Task: estimate the r²SCAN+rVV10 result for rhombohedral Sr2SeS [R-3m].
Answer: ρ 4.13 g cm⁻³, energy above the convex hull of competing phases 6 meV/atom and cohesive energy (E_coh) 4.85 eV atom⁻¹

Q: What does r²SCAN give for tetragonal calcium samarium nickel oxide CaSmNiO4 [I4mm]?
A: The ρ is 6.32 g cm⁻³, the energy above the convex hull of competing phases is 35 meV/atom and the DOS at the Fermi level is 0.13 per eV per atom.

Q: What does PBE give for TiCrB3 [Cmcm]?
A: The ρ is 5.18 g cm⁻³, the energy above the convex hull of competing phases is 53 meV/atom, the cohesive energy (E_coh) is 6.43 eV atom⁻¹ and the DOS at the Fermi level is 0.48 per eV per atom.

Q: What does r²SCAN+rVV10 give for cubic tantalum ruthenium antimonide TaRuSb [F-43m]?
A: The ρ is 11.60 g cm⁻³ and the cohesive energy (E_coh) is 6.40 eV atom⁻¹.

Q: What does r²SCAN give for hexagonal lanthanum yttrium iron antimonide La3Y3FeSb2 [P-62m]?
A: The ρ is 5.96 g cm⁻³, the energy above the convex hull of competing phases is 22 meV/atom, the cohesive energy (E_coh) is 4.45 eV atom⁻¹ and the DOS at the Fermi level is 0.43 per eV per atom.

Q: What does r²SCAN+rVV10 give for monoclinic TlHgOF [P21/m]?
A: The ρ is 9.76 g cm⁻³, the energy above the convex hull of competing phases is 67 meV/atom and the cohesive energy (E_coh) is 2.81 eV atom⁻¹.

Task: estimate the PBEsol result for ScAl2N3 [P3m1].
Answer: ρ 3.337 g cm⁻³, mean NN distance 1.925 Å, a 3.192 Å, cell length c 7.947 Å and mean bond length between the Sc site and its 4 nearest neighbours 2.044 Å

Task: estimate the r²SCAN+U result for rhombohedral Ag2MnTeO6 [R3].
Answer: ρ 6.44 g cm⁻³ and energy above the convex hull of competing phases -47 meV/atom